r2SCAN predicts that Ca<sub>3</sub>(BO<sub>3</sub>)P [P6<sub>3</sub>/mmc, hexagonal] (temp. 600 K) has a frequency below which phonons contribute 50% of κ<sub>L</sub> of 74 1/cm and a frequency below which phonons contribute 90% of κ<sub>L</sub> of 222 1/cm.
r2SCAN gives chalcocyanite (copper sulfate) (temp. 300 K) a frequency below which phonons contribute 50% of κ<sub>L</sub> of 62 1/cm and a frequency below which phonons contribute 90% of κ<sub>L</sub> of 209 1/cm.
r2SCAN gives MgMnVS<sub>4</sub> [Imm2, orthorhombic] (temp. 600 K) a frequency below which phonons contribute 50% of κ<sub>L</sub> of 51 1/cm and a frequency below which phonons contribute 90% of κ<sub>L</sub> of 135 1/cm.
r2SCAN gives Ca<sub>2</sub>Hf<sub>3</sub>S<sub>8</sub> [C2/m, monoclinic] (temp. 600 K) a frequency below which phonons contribute 50% of κ<sub>L</sub> of 35 1/cm and a frequency below which phonons contribute 90% of κ<sub>L</sub> of 100 1/cm.
r2SCAN+rVV10 gives RbAuS [Cmcm, orthorhombic] (temp. 300 K) a frequency below which phonons contribute 50% of κ<sub>L</sub> of 30 1/cm and a frequency below which phonons contribute 90% of κ<sub>L</sub> of 72 1/cm.
r2SCAN+rVV10 gives Pd3P2S8 [P-3m1] (at 300 K) a frequency below which phonons contribute 50% of κ<sub>L</sub> of 34 1/cm and a frequency below which phonons contribute 90% of κ<sub>L</sub> of 207 1/cm.
r2SCAN predicts that CrUSe<sub>3</sub> [Pnma, orthorhombic] (temp. 300 K) has a frequency below which phonons contribute 50% of κ<sub>L</sub> of 33 1/cm and a frequency below which phonons contribute 90% of κ<sub>L</sub> of 121 1/cm.
r2SCAN+rVV10 gives Ag<sub>3</sub>VSe<sub>3</sub>S [R3m, rhombohedral] (temp. 300 K) a frequency below which phonons contribute 50% of κ<sub>L</sub> of 17 1/cm and a frequency below which phonons contribute 90% of κ<sub>L</sub> of 49 1/cm.
r2SCAN+U predicts that SrMn<sub>2</sub>F<sub>6</sub> [P-31m, trigonal] (temp. 300 K) has a frequency below which phonons contribute 50% of κ<sub>L</sub> of 49 1/cm and a frequency below which phonons contribute 90% of κ<sub>L</sub> of 142 1/cm.
r2SCAN predicts that Ca<sub>2</sub>VO<sub>3</sub>(AsO<sub>4</sub>) [Cm, monoclinic] (temp. 300 K) has a frequency below which phonons contribute 50% of κ<sub>L</sub> of 61 1/cm and a frequency below which phonons contribute 90% of κ<sub>L</sub> of 249 1/cm.
r2SCAN gives Ru(TeO3)2 [P21/c] (at 300 K) a frequency below which phonons contribute 50% of κ<sub>L</sub> of 38 1/cm and a frequency below which phonons contribute 90% of κ<sub>L</sub> of 109 1/cm.
r2SCAN+U predicts that BaNi<sub>3</sub>FeO<sub>8</sub> [C2/m, monoclinic] (temp. 300 K) has a frequency below which phonons contribute 50% of κ<sub>L</sub> of 124 1/cm and a frequency below which phonons contribute 90% of κ<sub>L</sub> of 261 1/cm.
r2SCAN+rVV10 gives CaSn2O3 [Pnma] (at 600 K) a frequency below which phonons contribute 50% of κ<sub>L</sub> of 38 1/cm and a frequency below which phonons contribute 90% of κ<sub>L</sub> of 151 1/cm.
r2SCAN predicts that PrY<sub>3</sub>S<sub>6</sub> [P2<sub>1</sub>/m, monoclinic] (temp. 600 K) has a frequency below which phonons contribute 50% of κ<sub>L</sub> of 50 1/cm and a frequency below which phonons contribute 90% of κ<sub>L</sub> of 125 1/cm.
r2SCAN gives Be<sub>2</sub>Si<sub>2</sub>As<sub>3</sub>P [C2, monoclinic] (temp. 600 K) a frequency below which phonons contribute 50% of κ<sub>L</sub> of 79 1/cm and a frequency below which phonons contribute 90% of κ<sub>L</sub> of 139 1/cm.
r2SCAN predicts that CuAl<sub>5</sub>Se<sub>8</sub> [P-42m, tetragonal] (temp. 600 K) has a frequency below which phonons contribute 50% of κ<sub>L</sub> of 36 1/cm and a frequency below which phonons contribute 90% of κ<sub>L</sub> of 100 1/cm.
r2SCAN+rVV10 gives stibnite antimony trisulfide [Pnma, orthorhombic] (temp. 300 K) a frequency below which phonons contribute 50% of κ<sub>L</sub> of 32 1/cm and a frequency below which phonons contribute 90% of κ<sub>L</sub> of 111 1/cm.
r2SCAN+U predicts that Na<sub>2</sub>Mn<sub>3</sub>Cl<sub>8</sub> [R-3m, rhombohedral] (temp. 300 K) has a frequency below which phonons contribute 50% of κ<sub>L</sub> of 41 1/cm and a frequency below which phonons contribute 90% of κ<sub>L</sub> of 118 1/cm.
r2SCAN predicts that cuprous oxide [I4<sub>1</sub>/amd, tetragonal] (temp. 300 K) has a frequency below which phonons contribute 50% of κ<sub>L</sub> of 96 1/cm and a frequency below which phonons contribute 90% of κ<sub>L</sub> of 284 1/cm.
r2SCAN gives MgAl<sub>2</sub>SiN<sub>4</sub> [I-42m, tetragonal] (temp. 300 K) a frequency below which phonons contribute 50% of κ<sub>L</sub> of 169 1/cm and a frequency below which phonons contribute 90% of κ<sub>L</sub> of 371 1/cm.
r2SCAN+rVV10 predicts that ordered GeSe<sub>0.5</sub>S<sub>0.5</sub> [P2<sub>1</sub>/m, monoclinic] (temp. 600 K) has a frequency below which phonons contribute 50% of κ<sub>L</sub> of 52 1/cm and a frequency below which phonons contribute 90% of κ<sub>L</sub> of 111 1/cm.
r2SCAN+U gives Hg<sub>2</sub>Ni<sub>2</sub>OF<sub>6</sub> [Fd-3m, cubic] (temp. 600 K) a frequency below which phonons contribute 50% of κ<sub>L</sub> of 40 1/cm and a frequency below which phonons contribute 90% of κ<sub>L</sub> of 273 1/cm.
r2SCAN gives NaSr3BiO6 [R-3c] (at 300 K) a frequency below which phonons contribute 50% of κ<sub>L</sub> of 51 1/cm and a frequency below which phonons contribute 90% of κ<sub>L</sub> of 133 1/cm.
r2SCAN+rVV10 predicts that ordered CdSe<sub>0.25</sub>S<sub>0.75</sub> [R3m, rhombohedral] (temp. 300 K) has a frequency below which phonons contribute 50% of κ<sub>L</sub> of 35 1/cm and a frequency below which phonons contribute 90% of κ<sub>L</sub> of 75 1/cm.